Ga2ICl7 [C2] | r2SCAN+rVV10 | ΔHf -1.11 eV/atom
Bi2Sb2S3Te3 [Cm], sheet, 2 layers | PET-OMAD-S+D3(BJ) (machine-learned potential) | energy of cleavage 0.64 J m-2
NaPt2Se3 [P63mc] | HSE06 with spin-orbit coupling | HSE06+SOC band gap 1.57 eV | VBM spin splitting (HSE06) 92 meV | Rashba parameter at the valence band maximum (HSE06) 0.50 eV Å | single-axis spin fraction at the valence band edge in HSE06 100 % | HSE06-calculated overall uniaxial share of spin polarisation at the valence band edge 50 % | conduction-band-edge spin splitting calculated with HSE06 0.000 meV
Fe₄Ni₂B₃ [I4/mcm] | r²SCAN | mass density 7.70 g/cm3 | energy of cohesion 5.39 eV/atom | DOS at EF 0.477 per eV per atom
Y(OH)₂F [P2₁/m] | r2SCAN+rVV10 | theoretical Eg 5.23 eV
Fr₂CeI₄Br₂ [C2/m] | r2SCAN+rVV10 | total magnetic moment per atom 0.00 Bohr magnetons per atom
NiFeCrO₄ [Imma], transition: Curie | r2SCAN linear response | linear-response Curie–Weiss temperature ΘCW -644 K | magnon bandwidth from linear-response theory 178 meV
Li2Ni3PdGe2 [R3m] | r²SCAN | mass density 7.79 g/cm3 | energy of cohesion 3.99 eV/atom | DOS at EF 0.56 per eV per atom